DFT results

Compound	Symmetry	Case	Method	Result	experiment
RbBrCl2	R-3m, rhombohedral	(0001)-plane biaxial strain: +2%	G0W0+BSE	exciton binding energy (lowest direct state) 2.761 eV; excitation energy of the lowest-lying bright excitonic state 4.458 eV	-
S	P3221	+1.5% uniaxial strain along [0001]	HSE06+BSE	exciton binding energy (lowest direct state) 0.795 eV; excitation energy of the lowest-lying bright excitonic state 2.899 eV; refractive index at λ = 589 nm from the Bethe–Salpeter equation 2.659	unstrained S (amorphous): refractive index 2.02 (at 589 nm)
AlNbO4	P2/c	-	HSE06+BSE	exciton binding energy (lowest direct state) 0.734 eV; excitation energy of the lowest-lying bright excitonic state 4.388 eV; refractive index at λ = 589 nm from the Bethe–Salpeter equation 2.278	-
M'-type YTaO4	-	+2% (100) biaxial strain, out-of-plane dimension fixed	HSE06+BSE	exciton binding energy (lowest direct state) 1.113 eV; refractive index at λ = 589 nm from the Bethe–Salpeter equation 2.176	-
CaB2F8	P-3m1, trigonal	-	HSE06+BSE	exciton binding energy (lowest direct state) 1.927 eV; excitation energy of the lowest-lying bright excitonic state 8.611 eV; refractive index at λ = 589 nm from the Bethe–Salpeter equation 1.413	CaB2F8 (Pbca): refractive index 1.36 (single crystal, at 589 nm, middle principal value)
Li2ZnF4	I4/mmm	-	HSE06+BSE	exciton binding energy (lowest direct state) 2.023 eV; excitation energy of the lowest-lying bright excitonic state 6.288 eV; refractive index at λ = 589 nm from the Bethe–Salpeter equation 1.488	-
BaSr3O8	Fmmm, orthorhombic	-1% [001] uniaxial strain	G0W0+BSE	exciton binding energy (lowest direct state) 1.917 eV; refractive index at λ = 589 nm from the Bethe–Salpeter equation 1.720	-
tetragonal BaMoO4	-	(001)-plane biaxial strain: -0.75%	HSE06+BSE	exciton binding energy (lowest direct state) 2.025 eV; excitation energy of the lowest-lying bright excitonic state 3.892 eV; refractive index at λ = 589 nm from the Bethe–Salpeter equation 1.953	-
C2H6Zn	P21/c	at 4 GPa	HSE06+BSE	exciton binding energy (lowest direct state) 0.901 eV; excitation energy of the lowest-lying bright excitonic state 5.006 eV; refractive index at λ = 589 nm from the Bethe–Salpeter equation 2.039	-
Cs2HfClBr5	I4mm, tetragonal	using the Cs2TiClBr5 cell parameters	HSE06+BSE	exciton binding energy (lowest direct state) 1.253 eV; excitation energy of the lowest-lying bright excitonic state 3.408 eV; refractive index at λ = 589 nm from the Bethe–Salpeter equation 2.049	-